Computed values

formula; space group; functional; remark; result
MgCd3S2Se2; R3m; PBEsol; -; "volume of the conventional unit cell (hexagonal axes) 492.3 Å³; number of atoms in the cell 24"
SnPb3Ge4; P3m1; PET-MAD-S 1.6 (machine-learned potential); -; volume of the conventional unit cell (Z = 2) 502.6 Å³
MoSi₂O₇; P4bm, #100; r2SCAN+rVV10; -; volume of the conventional unit cell (40 atoms) 603.6 Å³
CuRhW₂Nb₄; R3̄m, #166; PBEsol; -; "volume of the conventional unit cell (hexagonal axes) 382.5 Å³; number of atoms in the cell 24"
In₃ZnAsTe₄; P1, #1; r²SCAN; -; "volume of the conventional unit cell 297.1 Å³; number of formula units Z 1"
FeNiP; P-62m; r²SCAN; -; "volume of the conventional unit cell (9 atoms) 101.2 Å³; volume per atom 11.25 Å³"
LiScPb2O6; R3; vdW-DF; -; volume of the conventional unit cell (hexagonal axes, 30 atoms) 411.3 Å³
cubic vacancy-ordered double perovskite Rb₂TeI₆; -; revPBE; -; volume of the conventional unit cell (Z = 4) 1919 Å³
NaMgSb; P4/nmm; r²SCAN; -; "volume of the conventional unit cell 163.7 Å³; number of formula units Z 2"
LiNaSe₂; P6̄m2, #187; HISS; -; "volume of the conventional unit cell 92.67 Å³; number of formula units Z 1"
La5Ga; Cmmm; PBEsol; doubtful: it relaxed to a cell whose proportions differ from the given one's by over 8%; "volume of the conventional unit cell 357.8 Å³; number of formula units Z 2"
AlGa₂As₃; Cc, #9; MACE-MPA-0 (machine-learned potential); -; "volume of the conventional unit cell 567.6 Å³; number of atoms in the cell 24; volume per atom 23.65 Å³"
BiCaS₃; C2/m, #12; PBEsol; -; volume of the conventional unit cell (Z = 4) 526.6 Å³
CrHgCs₂Cl₆; I4/mmm, #139; r2SCAN+U+rVV10; -; "volume of the conventional unit cell 566.8 Å³; number of formula units Z 2"
ordered Hf₀.₅Zr₀.₅MoO₅; P1̄, #2; HSE06; doubtful: it relaxed to a cell whose proportions differ from the given one's by over 8%; "volume of the conventional unit cell 242.7 Å³; number of atoms in the cell 14"
Zr3C2; P-3m1; r2SCAN+SOC; -; "volume of the conventional unit cell 78.67 Å³; number of atoms in the cell 5"
Cd₃Hg₂S₄Te; R3m, #160; PET-OMat-S (machine-learned potential); -; "volume of the conventional unit cell (hexagonal axes) 848.0 Å³; number of formula units Z 3"
AlGa₆P₃Sb₄; R3m, #160; PBEsol; -; volume of the conventional unit cell (hexagonal axes, 42 atoms) 1045 Å³
Sn3S2Se2Te2; P3m1; r2SCAN+D3(BJ); -; "volume of the conventional unit cell 244.3 Å³; number of formula units Z 1"
Ta₃S₂; Aem2, #39; CHGNet 0.3.0 (machine-learned potential); -; volume of the conventional unit cell (40 atoms) 737.9 Å³
Hg2STe; P3m1; Stillinger-Weber (force field); -; "volume of the conventional unit cell 116.1 Å³; number of formula units Z 1"
Al₄Co₅Si; P4/mmm, #123; HSE06; doubtful; volume of the conventional unit cell (Z = 1) 112.3 Å³
InTe; R3m, #160; rev-vdW-DF2; -; "volume of the conventional unit cell (hexagonal axes, 12 atoms) 432.9 Å³; volume per atom 36.07 Å³"
Bi₂O₃; R3̄, #148; r²SCAN; -; "volume of the conventional unit cell (hexagonal axes, Z = 9) 1433 Å³; volume per atom 31.85 Å³"